Zn4Au5Mn [P4/mmm] by r2SCAN meta-GGA → energy above hull 11 meV/atom, cohesive energy 2.87 eV/atom, states at Fermi level 0.28 per eV per atom, unenhanced Sommerfeld coefficient 6.5 mJ/(mol K²), density 13.68 g/cm³, formation energy with spin-orbit coupling -0.252 eV/atom
ScNbO4 [Pnc2] by r2SCAN meta-GGA → isochoric heat capacity (50 K) 10.2 J/(mol K), isochoric heat capacity (100 K) 39.0 J/(mol K), isochoric heat capacity (200 K) 86.4 J/(mol K), isochoric heat capacity (298 K) 111.6 J/(mol K), isochoric heat capacity (600 K) 138.0 J/(mol K), isochoric heat capacity (1000 K) 145.2 J/(mol K)
FeKCl3 [Pnma] by r²SCAN+U → isochoric heat capacity (50 K) 42.0 J/(mol K), isochoric heat capacity (100 K) 85.5 J/(mol K), isochoric heat capacity (200 K) 112.0 J/(mol K), isochoric heat capacity (298 K) 118.5 J/(mol K), isochoric heat capacity (600 K) 123.0 J/(mol K), isochoric heat capacity (1000 K) 124.0 J/(mol K)
Cu3TaTe4 [P-43m], element: Te by PBEsol, harmonic → ratio of the lowest phonon gap's upper edge to its lower (1 if there is no gap) by PBEsol 1.14, zero-point energy by PBEsol 24.6 meV per atom, vibrational entropy at 298 K by PBEsol 319.2 J/(mol K), mean frequency of Te's vibrations by PBEsol 122 cm⁻¹, mean force constant of Te by PBEsol 138 N/m, root-mean-square displacement of Te along one axis at 0 K by PBEsol 0.0388 Å
SnVS2Se2 [P2/m], two-dimensional structure, 2 layers by PBEsol+DMFT (remark: doubtful: the cells may differ in a second way, such as a distortion that only some of them made, so their differences needn't come from the stated change) → electronic heat capacity coefficient γ 13.014 mJ/(mol K²)
Fe9YLa2 [R-3m] by r2SCAN meta-GGA → energy above hull 109 meV/atom, cohesive energy 4.40 eV/atom, states at Fermi level 0.75 per eV per atom, unenhanced Sommerfeld coefficient 21.1 mJ/(mol K²), density 7.32 g/cm³
ZnCs3H5 [I4/mcm] by r2SCAN meta-GGA → vibrational entropy (50 K) 68.4 J/(mol K), vibrational entropy (100 K) 129.6 J/(mol K), vibrational entropy (200 K) 207.9 J/(mol K), vibrational entropy (298 K) 263.7 J/(mol K), vibrational entropy (600 K) 384.3 J/(mol K), vibrational entropy (1000 K) 487.8 J/(mol K)
In4Mg4Ca3 [Immm] by r2SCAN meta-GGA → energy above hull 19 meV/atom, cohesive energy 2.43 eV/atom, states at Fermi level 0.49 per eV per atom, unenhanced Sommerfeld coefficient 12.6 mJ/(mol K²), density 3.78 g/cm³
Mn (elemental manganese) [P63/mmc], (0001) surface, 5.9 Å film by PBEsol+DMFT → electronic heat capacity coefficient γ 12.45 mJ/(mol K²)
a-Si0.35Sr0.24Ti0.22Al0.19O1.665 by r²SCAN+rVV10 (remark: a learned potential made the glass) → vibrational entropy at 300 K 2.12 k_B per atom, zero-point energy 84.5 meV/atom
Sr2Zn15In2 [R-3m] by r2SCAN meta-GGA → energy above hull 86 meV/atom, cohesive energy 1.79 eV/atom, states at Fermi level 0.22 per eV per atom, unenhanced Sommerfeld coefficient 9.7 mJ/(mol K²), density 6.95 g/cm³
PtNiTi2 [Pmmn] by r2SCAN meta-GGA → energy above hull 45 meV/atom, cohesive energy 5.61 eV/atom, states at Fermi level 0.42 per eV per atom, unenhanced Sommerfeld coefficient 3.96 mJ/(mol K²), density 9.73 g/cm³, formation energy with spin-orbit coupling -0.689 eV/atom
Fe2K3O4 [Fdd2] by r²SCAN+U → isochoric heat capacity (50 K) 43.2 J/(mol K), isochoric heat capacity (100 K) 106.2 J/(mol K), isochoric heat capacity (200 K) 167.4 J/(mol K), isochoric heat capacity (298 K) 192.6 J/(mol K), isochoric heat capacity (600 K) 215.1 J/(mol K), isochoric heat capacity (1000 K) 221.4 J/(mol K)
NZP-type SrZr4P6O24 by r2SCAN meta-GGA → isochoric heat capacity (50 K) 105 J/(mol K), isochoric heat capacity (100 K) 248 J/(mol K), isochoric heat capacity (200 K) 452 J/(mol K), isochoric heat capacity (298 K) 574 J/(mol K), isochoric heat capacity (600 K) 752 J/(mol K), isochoric heat capacity (1000 K) 822 J/(mol K)
GaRu4V3 [Pmmm] by r2SCAN meta-GGA → energy above hull 42 meV/atom, cohesive energy 5.65 eV/atom, states at Fermi level 0.82 per eV per atom, unenhanced Sommerfeld coefficient 15.36 mJ/(mol K²), density 9.73 g/cm³
Ti2S3 (dititanium trisulfide) [C2/m] by PBEsol+DMFT → electronic heat capacity coefficient γ 10.015 mJ/(mol K²)